DFT results

Q: What does DFT-r2SCAN give for BiN2U2 (I4/mmm)?
A: The ω_p is 1.77 eV, the square root of the mean-square Fermi velocity is 2.07 ×10⁵ m/s, the ρ·λ is 36.1 ×10⁻¹⁶ Ω m², the lowest plasma frequency ω_p is 1.20 eV, the maximum plasma frequency is 2.00 eV and the best-axis ρλ is 29.8 ×10⁻¹⁶ Ω m².

Q: What does r2SCAN+rVV10 give for RbCaHgCl5 (C2/c)?
A: The V_zz(Rb) is 3.92 ×10²¹ V/m², the rubidium electric field gradient (EFG) asymmetry parameter is 0.30, the magnitude of the Rb quadrupole coupling constant is 12.7 MHz, the highest Rb NQR frequency is 6.43 MHz, the V_zz(Ca) is -2.56 ×10²¹ V/m² and the calcium electric field gradient (EFG) asymmetry parameter is 0.12.

Task: estimate the DFT-PBEsol result for Bi2O6PbZr (R3).
Answer: directional harmonic mean hole mass ⟨1/m_h*⟩⁻¹ 0.955 m₀, modulus of rigidity (Hill average) 14.54 GPa, Young's modulus (Voigt–Reuss–Hill average) 41.18 GPa, elastic constant C11 147.5 GPa and elastic constant C12 126.8 GPa

Task: estimate the DFT-r2SCAN result for AgAuMg (Cmcm).
Answer: lightness in the CIE L*a*b* color space 91, a* value -1, CIE b* 9 and C* 9

Q: What does DFT-r2SCAN give for ThGa2 (P6/mmm)?
A: The shortest Ga–Ga bond length is 2.44 Å and the NN Th–Ga separation is 3.25 Å.

Task: estimate the r2SCAN+rVV10 and r2SCAN result for AlBiCl4Te (I-4).
Answer: maximum effective transverse piezoelectric coefficient e_31,f 0.10 C m⁻² and largest piezoelectric energy harvesting (PEH) figure of merit 0.12 GPa

Task: estimate the HSE06, as a correction to r2SCAN+rVV10 result for AsCuIn2Te2 (001) (I-4m2).
Answer: surface HSE06 ionization potential 5.06 eV and E_vac − E_CBM (HSE06, most stable face) 4.43 eV

Task: estimate the DFT-r2SCAN result for NiS8V4 (20-1) (C2/m) (top layer a half-occupied layer of Ni, then S, 2 S, S and V, from the bulk band edges).
Answer: surface ionisation energy 5.44 eV

Task: estimate the DFT-r2SCAN result for Co7H (R-3m).
Answer: ρ 8.89 g/cm3, E_coh 4.39 eV atom⁻¹ and DOS at E_F 0.76 per eV per atom

Q: What does r2SCAN with spin-orbit coupling, self-consistent give for Ta4Mn5CoAl2 (C2/m)?
A: The MCA constant K from self-consistent r2SCAN calculations is 3.72 MJ/m³ and the self-consistent r2SCAN magnetic anisotropy energy per magnetic atom is 0.657 meV.

Task: estimate the MACE-MPA-0 (machine-learned potential) result for YCoRuGe2 (I-4m2).
Answer: elastic constant C44 56.41 GPa, Poisson's ratio (Hill) 0.306, longitudinal wave velocity of the polycrystalline aggregate 5.040 km s⁻¹, v_t (polycrystal) 2.666 km s⁻¹ and θ_D from elastic constants 344.6 K

Q: What does DFT-r2SCAN give for Nb12Rh3Ta (Pmmm)?
A: The unscreened free-electron (Drude) plasma energy is 3.20 eV, the minimum unscreened plasma energy over polarizations is 2.56 eV, the lowest bulk plasmon energy is 10.45 eV, the −Re(ε)/Im(ε) at a wavelength of 633 nm is 0.19, the solar-weighted absorptance of an optically thick sample is 32 % and the daylight transmittance of a 10 nm film is 12 %.

Q: What does r2SCAN+rVV10 give for Br12Ca3In5 (P-62m)?
A: The electronic density of states at the Fermi level N(E_F) is 0.19 per eV per atom.

Q: What does DFT-r2SCAN give for IrO6TeZn (P-31c)?
A: The mean on-site interatomic force constant (IFC) for Zn is 78 N/m, the mean on-site interatomic force constant (IFC) for Ir is 690 N/m, the mean on-site interatomic force constant (IFC) for Te is 569 N/m and the mean on-site interatomic force constant (IFC) for O is 228 N/m.

Q: What does DFT-r2SCAN give for WIr2Pt4 (C2/m)?
A: The DOS at the Fermi level (SOC included) is 0.72 per eV per atom and the cohesive energy with SOC is 6.02 eV atom⁻¹.

Task: estimate the DFT-r2SCAN result for HfVMn4 (R3m).
Answer: saturation magnetisation μ_0M_s 0.51 T and spin polarization ratio at the Fermi level 9 %

Q: What does r2SCAN with HSE06 band edges give for a V_Sr center in Ca5S6Sr (C2/m)?
A: The full width at half maximum of the emission band at room temperature for electron capture at charge +2 is 0.68 eV.

Q: What does DFT-r2SCAN give for Al4Cu2HfSc (Amm2)?
A: The spectral reflectance R(λ) at 450 nm is 52 %, the spectral reflectance R(λ) at 550 nm is 53 %, the spectral reflectance R(λ) at 633 nm is 54 % and the spectral reflectance R(λ) at 650 nm is 55 %.

Q: What does PBE+U give for Cr2FeMnO6 (C2/c)?
A: The largest local magnetic moment (spin contribution) is 4.250 μ_B.

Q: What does DFT-r2SCAN give for TeO2 (Fdd2)?
A: The C44 is 5.1 GPa, the C55 is 11.9 GPa and the C66 is 108 GPa.

Q: What does DFT-r2SCAN give for AuLaS2 (Pmma) (remark: doubtful: the gap is so narrow that the bands may be inverted)?
A: The average electron effective mass is 0.50 m₀.

Task: estimate the DFT-PBEsol result for PdPtZr6 (Pm-3).
Answer: cell volume per atom 19.6 Å³ per atom

Q: What does DFT-HSE06 give for Ba2BiLaO6 (001) (C2/m) (top layer a half-occupied layer of La, then O, from the bulk band edges)?
A: The surface ionisation energy is 4.10 eV.

Task: estimate the HSE06 with spin–orbit coupling result for free holes in B2MgO5Sr (P21/c) (remark: The holes are so heavy that they may hop rather than move in bands, which the calculation assumes).
Answer: Seebeck coefficient S at T = 900 K and doping concentration 1e+18 cm⁻³ 813 μV K⁻¹, Seebeck coefficient S at T = 900 K and doping concentration 1e+19 cm⁻³ 615 μV K⁻¹, Seebeck coefficient S at T = 900 K and doping concentration 1e+20 cm⁻³ 417 μV K⁻¹ and Seebeck coefficient S at T = 900 K and doping concentration 1e+21 cm⁻³ 220 μV K⁻¹

Q: What does DFT-r2SCAN give for YTa2Fe3 (P4/mmm)?
A: The interband contribution to ε_2 at 3 eV is 21 and the interband contribution to ε_2 at 5 eV is 13.

Task: estimate the DFT-r2SCAN result for potassium nickel(IV) periodate (P312).
Answer: cell volume per atom 14.3 Å³ per atom

Task: estimate the PBEsol+DMFT at 600 K with a fixed double counting, paramagnetic result for Sr2CoRh2 (P-3m1) (double counting: fixed, bands: pbesol, kelvin: 600).
Answer: paramagnetic DMFT band gap 0.0 eV, correlation-induced mass enhancement calculated with DMFT 4.00, DMFT-calculated electronic heat capacity coefficient per f.u. 60.2 mJ/(mol K²), DMFT long-time local moment along one axis in the paramagnetic state, maximum over sites 1.61 μ_B and largest instantaneous local magnetic moment along one axis from DMFT 1.89 μ_B

Task: estimate the DFT-r2SCAN result for pyrite-type platinum dibismuthide (100).
Answer: surface formation energy 0.59 J/m²

Task: estimate the r2SCAN+U+rVV10 result for AuBr5Fe (C2/c).
Answer: NN Fe–Br separation 2.29 Å and NN Au–Br separation 2.48 Å

Task: estimate the r2SCAN+rVV10 result for Cd3Cl8Ga2 (C2/m).
Answer: per-atom electron population of the occupied Cd(4d) states 10, centroid of the occupied Cd 4d PDOS (E_VBM = 0) -7.63 eV, per-atom electron population of the occupied Ga(4s) states 1.9, centroid of the occupied Ga 4s PDOS (E_VBM = 0) -2.45 eV, per-atom electron population of the occupied Ga(4p) states 0.8 and per-atom electron population of the occupied Cl(3p) states 5.6

Task: estimate the DFT-r2SCAN result for C4GeSi4Sn (P3m1).
Answer: lowest optical phonon frequency at Γ (imaginary shown as negative) 61.45 cm-1

Q: What does DFT-r2SCAN give for IrNiTa (Imm2)?
A: The cell volume per atom is 14.2 Å³ per atom.